First-principles data

rhombohedral Sc4 Zr5 (space group R-3m, rhombohedral) by DFT (r2SCAN) => root-mean-square Fermi velocity 2.77 10⁵ m/s, plasma frequency along a 3.28 eV, plasma frequency along b 3.28 eV, plasma frequency along c 1.33 eV